Simulation summary

Task: estimate the PBEsol+DMFT result for Sr2Ru2NiIrAs4 (C222) (biaxial ε∥ = -1.2%, (010) plane).
Answer: electronic specific heat coefficient 16.24 mJ/(mol K²)

Q: What does r²SCAN give for IrPd3Al4 (P4/mmm)?
A: The energy above hull (E_hull) is 33 meV atom⁻¹, the cohesive energy (E_coh) is 5.15 eV atom⁻¹, the N(EF) is 0.28 per eV per atom, the unrenormalized Sommerfeld coefficient γ0 is 5.28 mJ/(mol K²), the calculated density is 9.18 g/cc and the ΔHf (incl. SOC) is -0.911 eV atom⁻¹.

Q: What does r2SCAN+rVV10 give for Ge2Te2Se (Cmc2_1)?
A: The energy above hull (E_hull) is 79 meV atom⁻¹, the cohesive energy (E_coh) is 3.22 eV atom⁻¹, the N(EF) is 0.45 per eV per atom, the unrenormalized Sommerfeld coefficient γ0 is 5.25 mJ/(mol K²), the calculated density is 6.09 g/cc and the ΔHf (incl. SOC) is -0.053 eV atom⁻¹.

Task: estimate the PBEsol+DMFT result for MoZn4Cd2 (I4/mmm).
Answer: electronic specific heat coefficient 13.090 mJ/(mol K²)

Q: What does r²SCAN give for Sr2Ca5Sn3N2 (Cmmm)?
A: The energy above hull (E_hull) is 10 meV atom⁻¹, the cohesive energy (E_coh) is 3.68 eV atom⁻¹, the N(EF) is 0.09 per eV per atom, the unrenormalized Sommerfeld coefficient γ0 is 2.4 mJ/(mol K²), the calculated density is 4.13 g/cc and the ΔHf (incl. SOC) is -0.903 eV atom⁻¹.

Q: What does r²SCAN give for MgHfPt2 (P4/mmm)?
A: The energy above hull (E_hull) is 43 meV atom⁻¹, the cohesive energy (E_coh) is 5.88 eV atom⁻¹, the N(EF) is 0.45 per eV per atom, the unrenormalized Sommerfeld coefficient γ0 is 4.20 mJ/(mol K²), the calculated density is 14.22 g/cc and the ΔHf (incl. SOC) is -0.998 eV atom⁻¹.

Task: estimate the r²SCAN result for TiTa2Si2 (P4/mbm).
Answer: energy above hull (E_hull) 5 meV atom⁻¹, cohesive energy (E_coh) 6.71 eV atom⁻¹, N(EF) 0.23 per eV per atom, unrenormalized Sommerfeld coefficient γ0 2.75 mJ/(mol K²), calculated density 10.09 g/cc and ΔHf (incl. SOC) -0.725 eV atom⁻¹

Q: What does r²SCAN give for Zr2Ta3Fe (R-3m)?
A: The energy above hull (E_hull) is 18 meV atom⁻¹, the cohesive energy (E_coh) is 6.69 eV atom⁻¹, the N(EF) is 0.74 per eV per atom, the unrenormalized Sommerfeld coefficient γ0 is 10.44 mJ/(mol K²), the calculated density is 11.54 g/cc and the ΔHf (incl. SOC) is -0.041 eV atom⁻¹.

Q: What does r2SCAN+rVV10 give for Cr2Cu2As3O (P4/nmm)?
A: The energy above hull (E_hull) is 224 meV atom⁻¹, the cohesive energy (E_coh) is 3.91 eV atom⁻¹, the N(EF) is 0.38 per eV per atom, the unrenormalized Sommerfeld coefficient γ0 is 7.20 mJ/(mol K²) and the calculated density is 6.20 g/cc.

Q: What does PBEsol give for Ca6Mg2N (Fm-3m)?
A: The lowest ω_opt(Γ) (< 0 if imaginary) is 50.68 1/cm, the isotropically averaged linear thermal expansion coefficient (TEC) at room temperature is 17.23 ×10⁻⁶ K⁻¹, the macroscopic Grüneisen parameter at room temperature is 1.092, the isobaric heat capacity at room temperature is 220.77 J/(mol K) and the entropy at 298.15 K is 311.40 J/(mol K).

Task: estimate the r²SCAN result for AuIr2S4 (Fd-3m).
Answer: energy above hull (E_hull) 87 meV atom⁻¹, cohesive energy (E_coh) 4.60 eV atom⁻¹, N(EF) 0.70 per eV per atom, unrenormalized Sommerfeld coefficient γ0 11.62 mJ/(mol K²), calculated density 9.23 g/cc and ΔHf (incl. SOC) -0.398 eV atom⁻¹

Q: What does r²SCAN give for PrAuGe (P6_3mc) (remark: 4f levels left out)?
A: The energy above hull (E_hull) is 0.0 meV atom⁻¹, the N(EF) is 0.28 per eV per atom, the unrenormalized Sommerfeld coefficient γ0 is 1.95 mJ/(mol K²), the calculated density is 9.79 g/cc and the ΔHf (incl. SOC) is -0.926 eV atom⁻¹.

Q: What does PBEsol give for TiCoSi (Pnma)?
A: The lowest ω_opt(Γ) (< 0 if imaginary) is 129.9 1/cm, the isotropically averaged linear thermal expansion coefficient (TEC) at room temperature is 7.450 ×10⁻⁶ K⁻¹, the macroscopic Grüneisen parameter at room temperature is 1.521, the isobaric heat capacity at room temperature is 66.63 J/(mol K) and the entropy at 298.15 K is 68.37 J/(mol K).

Task: estimate the PBEsol+DMFT result for the (100) face of Ti2Ag3 (P4/nmm) (slab thickness = 5.0 Å).
Answer: electronic specific heat coefficient 29.785 mJ/(mol K²)

Q: What does r²SCAN give for Na2ZnSiO4 (Pc)?
A: The vibrational entropy at 50 K is 10.4 J/(mol K), the vibrational entropy at 100 K is 40.8 J/(mol K), the vibrational entropy at 200 K is 104.8 J/(mol K), the vibrational entropy at 298 K is 158.4 J/(mol K), the vibrational entropy at 600 K is 274.4 J/(mol K) and the vibrational entropy at 1000 K is 370.4 J/(mol K).

Q: What does r²SCAN give for Mg3Au2Ga4 (C2/m)?
A: The energy above hull (E_hull) is 22 meV atom⁻¹, the cohesive energy (E_coh) is 2.92 eV atom⁻¹, the N(EF) is 0.29 per eV per atom, the unrenormalized Sommerfeld coefficient γ0 is 6.12 mJ/(mol K²), the calculated density is 7.47 g/cc and the ΔHf (incl. SOC) is -0.338 eV atom⁻¹.

Task: estimate the r²SCAN result for Pd4AuB (C2/c).
Answer: energy above hull (E_hull) 0.0 meV atom⁻¹, cohesive energy (E_coh) 4.57 eV atom⁻¹, N(EF) 0.30 per eV per atom, unrenormalized Sommerfeld coefficient γ0 4.26 mJ/(mol K²), calculated density 12.28 g/cc and ΔHf (incl. SOC) -0.231 eV atom⁻¹

Q: What does PET-OMAD-S (machine-learned potential) give for SnSi3O8 (P2/m)?
A: The lowest ω_opt(Γ) (< 0 if imaginary) is 173.3 1/cm, the isotropically averaged linear thermal expansion coefficient (TEC) at room temperature is 4.285 ×10⁻⁶ K⁻¹, the macroscopic Grüneisen parameter at room temperature is 1.121, the isobaric heat capacity at room temperature is 189.4 J/(mol K) and the entropy at 298.15 K is 138.4 J/(mol K).

Q: What does r²SCAN give for LaRu2As2 (I4/mmm)?
A: The energy above hull (E_hull) is 8 meV atom⁻¹, the cohesive energy (E_coh) is 5.32 eV atom⁻¹, the N(EF) is 0.47 per eV per atom, the unrenormalized Sommerfeld coefficient γ0 is 5.55 mJ/(mol K²) and the calculated density is 8.55 g/cc.

Task: estimate the r²SCAN result for Zr2TiPt9 (P4/mmm).
Answer: energy above hull (E_hull) 14 meV atom⁻¹, cohesive energy (E_coh) 6.64 eV atom⁻¹, N(EF) 0.15 per eV per atom, unrenormalized Sommerfeld coefficient γ0 4.3 mJ/(mol K²), calculated density 17.31 g/cc and ΔHf (incl. SOC) -1.011 eV atom⁻¹

Q: What does r2SCAN+rVV10 give for melt-quenched amorphous Ti0.88Zr0.12O2 (remark: a learned potential made the glass)?
A: The vibrational entropy at room temperature is 2.06 k_B per atom and the ZPE is 74.1 meV atom⁻¹.

Task: estimate the r²SCAN result for RuSbO4 (I4_1md).
Answer: vibrational entropy at 50 K 3.0 J/(mol K), vibrational entropy at 100 K 18.0 J/(mol K), vibrational entropy at 200 K 58.8 J/(mol K), vibrational entropy at 298 K 97.2 J/(mol K), vibrational entropy at 600 K 184.2 J/(mol K) and vibrational entropy at 1000 K 256.8 J/(mol K)

When Ga2Te3 (F-43m) is measured, the standard entropy is 53.2 cal/(mol K) (298 K).
Task: estimate the r2SCAN+rVV10 result for Ga2Te3 (I4_1md).
Answer: vibrational entropy at 50 K 46.0 J/(mol K), vibrational entropy at 100 K 98.0 J/(mol K), vibrational entropy at 200 K 171.0 J/(mol K), vibrational entropy at 298 K 218.0 J/(mol K), vibrational entropy at 600 K 303.0 J/(mol K) and vibrational entropy at 1000 K 366.5 J/(mol K)

Q: What does r²SCAN give for Ta2Co2Zn (P4/mbm)?
A: The energy above hull (E_hull) is 107 meV atom⁻¹, the cohesive energy (E_coh) is 5.46 eV atom⁻¹, the N(EF) is 0.35 per eV per atom, the unrenormalized Sommerfeld coefficient γ0 is 4.15 mJ/(mol K²), the calculated density is 12.74 g/cc and the ΔHf (incl. SOC) is -0.096 eV atom⁻¹.